Simulation summary

Q: What does r²SCAN+rVV10 give for LaAgTeS in R-3m?
A: The splitting of the top two valence bands is 0.00 eV.

Task: estimate the r²SCAN+rVV10 result for K2ErPuTe4 in P2/m.
Answer: first-neighbor distance r(Er–Te) 3.07 angstrom, first-neighbor distance r(Pu–Te) 3.14 angstrom and first-neighbor distance r(K–Te) 3.45 angstrom

Q: What does GGA-PBEsol give for ScInGaAlAs4 in Pm (at 2 GPa)?
A: The atomic volume is 25 Å3/atom.

Task: estimate the r²SCAN result for Pt2NiAl in Fm-3m.
Answer: number of electrons in occupied 5d states per Pt atom 9.1, number of electrons in occupied 3d states per Ni atom 8.9, EF-referenced center of mass of the occupied Ni 3d partial DOS -1.47 eV, number of electrons in occupied 3p states per Al atom 2.3 and EF-referenced center of mass of the occupied Al 3p partial DOS -4.89 eV

Task: estimate the r²SCAN result for MoPt2-type CrNi2.
Answer: lowest optical-branch frequency at the BZ center (negative for an imaginary mode) 187.1 cm-1

Q: What does GW (G0W0@HSE06) give for CsZn4As3 in P4/mmm?
A: The calculated smallest direct band-gap energy Eg,dir is 0.95 eV, the quasi-particle pole strength at the valence band top is 0.79, the quasiparticle weight at the conduction band minimum is 0.80, the bandgap calculated with spin–orbit coupling (SOC) is 0.86 eV and the calculated min. direct gap (incl. SOC) is 0.86 eV.

Q: What does r²SCAN give for Ag3SnI2F6 in C2/m?
A: The DOS at the Fermi level (SOC included) is 0.45 per eV per atom.

Task: estimate the HSE result for BaRhSbO6 in P312 (remark: without LO-TO splitting).
Answer: top zone-centre optical mode 673 cm-1

Q: What does r²SCAN+rVV10 give for AuGaTe4 in C2/m?
A: The DOS at the Fermi level (SOC included) is 0.35 per eV per atom.

Q: What does r²SCAN+rVV10 give for CsGdZnTe3 in Cmcm?
A: The Neel temperature is 3.7 K, the mean-field estimate of the ordering temperature is 9.3 K, the paramagnetic Curie–Weiss temperature is -9.3 K, the magnon bandwidth is 0.69 meV and the maximum spin-wave velocity is 0.51 km/s.

Q: What does r²SCAN give for Y7Ru2Te2 in Imm2?
A: The magnetization M is 0.2 μB per atom.

Task: estimate the HSE result for V2O3F3 in Cm.
Answer: calculated smallest direct band-gap energy Eg,dir 2.95 eV